compound & symmetry & case & method & remark & linear specific heat coefficient γ [mJ/(mol K²)] \\
\hline
orthorhombic LiCu$_{2}$GaS$_{4}$ & Fmm2, no. 42 & - & PBEsol+DMFT & doubtful: the k-mesh, or the interpolation on it, may be too coarse & 14.152 \\
Hf4WMn5 & P4/mmm & - & PBEsol+DMFT & - & 31.88 \\
Zr4FeCo3 & I4/mmm & - & PBEsol+DMFT & - & 41.160 \\
tetragonal Ta$_{2}$Mn$_{3}$Al & P4/mmm, no. 123 & - & PBEsol+DMFT & - & 44.490 \\
trigonal ReNiPdSe$_{6}$ & P312, no. 149 & on the lattice of MnNiPdSe6 & PBEsol+DMFT & - & 19.215 \\
tetragonal TiCuAl$_{4}$ & I4/mmm, no. 139 & - & PBEsol+DMFT & - & 18.084 \\
V2TiZr2N5 & R3m & -0.75% uniaxial strain along [0001] & PBEsol+DMFT & - & 42.05 \\
ScVSb & - & (001) film, about 13 Å thick (on the ordered crystal's own axes), with Zr for the outermost Sc & PBEsol+DMFT & - & 10.059 \\